DFT results

r2SCAN + SOC run on monoclinic Zn₃Sb₂ in C2/m, monoclinic (remark: The undoped crystal's own electrons and holes change the coefficient by 10 μV/K or more up to 10²⁰ per cm³ at 300 K, up to 10²⁰ at 600 K and up to 10²⁰ at 900 K, and the second set's often at heavier doping and lower temperature too. Those values, of which some even have their sign reversed, hang on the overlap, and on giving electrons and holes the same relaxation time. r2SCAN can close a real gap. HSE06 gives these bands no gap) finished: intrinsic Seebeck coefficient at 300 K with DOS scattering = -64 uV/K, intrinsic Seebeck coefficient at 600 K with DOS scattering = -82 uV/K, intrinsic Seebeck coefficient at 900 K with DOS scattering = -76 uV/K
r2SCAN + SOC run on ZrS3 in P21/m finished: intrinsic Seebeck coefficient at 900 K with DOS scattering = -690 uV/K
r2SCAN + SOC run on tetragonal Bi₃O₂S₃ in I4/mmm, tetragonal (remark: The undoped crystal's own electrons and holes change the coefficient by 10 μV/K or more up to 10¹⁹ per cm³ at 300 K, up to 10²⁰ at 600 K and up to 10²¹ at 900 K, and the second set's often at heavier doping and lower temperature too. Those values, of which some even have their sign reversed, hang on the gap, and on giving electrons and holes the same relaxation time. r2SCAN usually makes a gap too narrow. HSE06 gives these bands a gap of 0.36 eV) finished: intrinsic Seebeck coefficient at 300 K with DOS scattering = -259 uV/K, intrinsic Seebeck coefficient at 600 K with DOS scattering = -168 uV/K, intrinsic Seebeck coefficient at 900 K with DOS scattering = -126 uV/K
r2SCAN + SOC run on monoclinic Cu₂Sr₂S₃ in C2/m, monoclinic (remark: The undoped crystal's own electrons and holes change the coefficient by 10 μV/K or more up to 10¹⁸ per cm³ at 900 K, and the second set's often at heavier doping and lower temperature too. Those values hang on the gap, and on giving electrons and holes the same relaxation time. r2SCAN usually makes a gap too narrow. HSE06 gives these bands a gap of 1.84 eV) finished: intrinsic Seebeck coefficient at 600 K with DOS scattering = -814 uV/K, intrinsic Seebeck coefficient at 900 K with DOS scattering = -576 uV/K
r2SCAN + SOC run on tetragonal CuBiOTe in P4/nmm, tetragonal (remark: The undoped crystal's own electrons and holes change the coefficient by 10 μV/K or more up to 10²⁰ per cm³ at 300 K, up to 10²⁰ at 600 K and up to 10²¹ at 900 K, and the second set's often at heavier doping and lower temperature too. Those values, of which some even have their sign reversed, hang on the overlap, and on giving electrons and holes the same relaxation time. r2SCAN can close a real gap. HSE06 gives these bands a gap of 0.20 eV) finished: intrinsic Seebeck coefficient at 300 K with DOS scattering = -67 uV/K, intrinsic Seebeck coefficient at 600 K with DOS scattering = -56 uV/K, intrinsic Seebeck coefficient at 900 K with DOS scattering = -46 uV/K
HSE06 + SOC run on orthorhombic CaGe₃S₄ in Cmcm, orthorhombic finished: intrinsic Seebeck coefficient at 600 K with DOS scattering = 638 uV/K, intrinsic Seebeck coefficient at 900 K with DOS scattering = 509 uV/K
HSE06 + SOC run on trigonal Bi₄GeTe₇ in P3̄m1, trigonal finished: intrinsic Seebeck coefficient at 300 K with DOS scattering = -31 uV/K, intrinsic Seebeck coefficient at 600 K with DOS scattering = -38 uV/K, intrinsic Seebeck coefficient at 900 K with DOS scattering = -40 uV/K
r2SCAN + SOC run on rhombohedral In₄CdP₄Se in R3m, rhombohedral (remark: The undoped crystal's own electrons and holes change the coefficient by 10 μV/K or more up to 10¹⁸ per cm³ at 900 K, and the second set's often at heavier doping and lower temperature too. Those values hang on the gap, and on giving electrons and holes the same relaxation time. r2SCAN usually makes a gap too narrow. HSE06 gives these bands a gap of 1.24 eV) finished: intrinsic Seebeck coefficient at 600 K with DOS scattering = -730 uV/K, intrinsic Seebeck coefficient at 900 K with DOS scattering = -478 uV/K
r2SCAN + SOC run on trigonal Sr₃TeSe₂ in P3̄m1, trigonal finished: intrinsic Seebeck coefficient at 900 K with DOS scattering = -437 uV/K
r2SCAN + SOC run on rhombohedral Ca₈SrSb₆ in R3̄, rhombohedral finished: intrinsic Seebeck coefficient at 900 K with DOS scattering = 550 uV/K
r2SCAN + SOC run on trigonal Bi₂Mg₂Yb in P3̄m1, trigonal (remark: The undoped crystal's own electrons and holes change the coefficient by 10 μV/K or more up to 10²¹ per cm³ at 300 K, up to 10²¹ at 600 K and up to 10²¹ at 900 K, and the second set's often at heavier doping and lower temperature too. Those values, of which some even have their sign reversed, hang on the overlap, and on giving electrons and holes the same relaxation time. r2SCAN can close a real gap; The holes are so heavy that they may hop rather than move in bands, which the calculation assumes) finished: intrinsic Seebeck coefficient at 300 K with DOS scattering = -70 uV/K, intrinsic Seebeck coefficient at 600 K with DOS scattering = -54 uV/K, intrinsic Seebeck coefficient at 900 K with DOS scattering = -54 uV/K
r2SCAN + SOC run on tetragonal NiErBC in P4/nmm, tetragonal (remark: The undoped crystal's own electrons and holes change the coefficient by 10 μV/K or more up to 10²¹ per cm³ at 300 K, up to 10²¹ at 600 K and up to 10²¹ at 900 K, and the second set's often at heavier doping and lower temperature too. Those values, of which some even have their sign reversed, hang on the overlap, and on giving electrons and holes the same relaxation time. r2SCAN can close a real gap) finished: intrinsic Seebeck coefficient at 300 K with DOS scattering = 9 uV/K, intrinsic Seebeck coefficient at 600 K with DOS scattering = 18 uV/K, intrinsic Seebeck coefficient at 900 K with DOS scattering = 19 uV/K
r2SCAN + SOC run on GaGeAsSe in P3m1 (remark: The undoped crystal's own electrons and holes change the coefficient by 10 μV/K or more up to 10¹⁸ per cm³ at 900 K, and the second set's often at heavier doping and lower temperature too. Those values hang on the gap, and on giving electrons and holes the same relaxation time. r2SCAN usually makes a gap too narrow. HSE06 gives these bands a gap of 1.10 eV) finished: intrinsic Seebeck coefficient at 600 K with DOS scattering = 287 uV/K, intrinsic Seebeck coefficient at 900 K with DOS scattering = 243 uV/K
HSE06 + SOC run on Cd2GeSiAs4 in I-4 finished: intrinsic Seebeck coefficient at 600 K with DOS scattering = -845 uV/K, intrinsic Seebeck coefficient at 900 K with DOS scattering = -560 uV/K
HSE06 + SOC run on tetradymite (Bi₂Te₂S) in R3̄m, rhombohedral finished: intrinsic Seebeck coefficient at 300 K with DOS scattering = -334 uV/K, intrinsic Seebeck coefficient at 600 K with DOS scattering = -189 uV/K, intrinsic Seebeck coefficient at 900 K with DOS scattering = -137 uV/K
HSE06 + SOC run on orthorhombic MgSr₂AsP in Cmc2₁, orthorhombic finished: intrinsic Seebeck coefficient at 900 K with DOS scattering = -768 uV/K